First-principles data

Compound & Space group & System & Functional & Remark & Result & experiment \\
\hline
YNaP4O12 & C2/c & - & DFT-r2SCAN & - & ε_inf 2.64 & - \\
L10 FeNi & - & +1% biaxial strain in the (110) plane & HSE03 & - & magnetic moment per atom 2.06 μ_B/atom & unstrained Fe0.5Ni0.5 (alloy, Fm-3m): saturation moment per atom 1.56 μB (single crystal, 300 K, disordered, volume magnetization) \\
AuCuS4 & P2/c & - & DFT-r2SCAN & - & ε_inf 18.7; ionic dielectric constant 1.23; optical index n 4.33; birefringence magnitude 1.499; below-bandgap Fresnel reflectance 0.390; electronic polarizability 23.3 Å³ per formula unit & - \\
Pd2AsO4 & P-1 & - & DFT-HSE06 & - & magnitude of the largest Pd magnetic moment within atomic spheres 0.56 μ_B & - \\
film of I4mm Pb2ZrTiO6(110) [perovskite (100)] on I-4 ZnGa2Te4(100) & - & - & r2SCAN+rVV10 with HSE06 band edges & - & VBO (Pb2ZrTiO6 − ZnGa2Te4) -0.130 eV & - \\
ordered Hf0.75Ti0.25Ru & Im-3m & - & DFT-r2SCAN & - & rigidity modulus 110 GPa; Young's modulus 282 GPa & - \\
InKSbH & R3m & - & r2SCAN+rVV10 & - & in-plane (ab) electron effective mass 0.075 m_e; c-axis electron effective mass 0.54 m_e & - \\
ordered AlP0.4As0.4Sb0.2 & Cm & (010) surface plane, 6.0 Å film & PET-OMAD-S (machine-learned potential) & - & γ_surf 0.83 J/m² & - \\
monoclinic MoGd2O6 & - & at 600 K & DFT-r2SCAN & - & a-axis phonon thermal conductivity κph 1.6 W m⁻¹ K⁻¹; lattice thermal conductivity along the b axis 1.5 W m⁻¹ K⁻¹; κph ∥ c 1.9 W m⁻¹ K⁻¹ & - \\
F_i at the In0.5Al0.5As/In0.5Ga0.5As(001) heterointerface & - & 0.72×10¹⁴ per cm² & DFT-r2SCAN & - & energy of segregation to the interface from within In0.5Ga0.5As -0.61 eV; energy of segregation to the interface from within In0.5Al0.5As -0.06 eV & - \\
YBiSn2O7 & Imma & - & r2SCAN shifted to the HSE06 gap & - & RI (long-wavelength limit) 2.11; ε_inf 4.46; refractive index at a wavelength of 589 nm 2.17; long-wavelength Δn 0.019; double refraction for 589 nm light 0.024; Abbe value 28 & - \\
ordered W0.75Mo0.25S1.75Se0.25 & - & ultrathin sheet & DFT-r2SCAN & doubtful & ionisation energy 5.76 eV & - \\